compound  space group  system  theory  remark  result
NdZnSbO  P4/nmm  -  HSEsol  4f levels left out  computed least direct gap 0.80 eV
In2SnBi  P4/mmm  -  r2SCAN+rVV10  -  band centre from the Fermi level (filled shells, Sn 5p) -3.02 eV; electrons per atom (filled shells, Bi 6s) 1.8; band centre from the Fermi level (filled shells, Bi 6s) -10.69 eV; electrons per atom (filled shells, Bi 6p) 3.0; band centre from the Fermi level (filled shells, Bi 6p) -2.92 eV
Fr2Ag3Au3S4  P-1  -  BEEF-vdW  -  hole mass (harmonic mean over directions) 0.708 m_e
Au2AlBi  R-3m  -  r2SCAN meta-GGA  -  shear modulus 27.7 GPa; Young's modulus 75.7 GPa; Poisson ratio 0.36; density 12.2 g/cm³; hydrostatic bulk modulus 92.0 GPa; universal anisotropy index 1.5
Sc2CBr2  P-3m1  -  r2SCAN+rVV10  -  electron mass (in the ab plane) 0.44 m_e; electron mass (along c) 4.0 m_e
K3HCl2  P-3m1  -  M05  -  computed band gap 5.59 eV
Na3NbSe4  I-43m  -  TPSSh  -  computed smallest direct gap 1.911 eV
VRh2Zn(001) surface  Pmmm  outermost layer half a layer of Zn, subsurface Rh  r2SCAN meta-GGA  -  work function 4.22 eV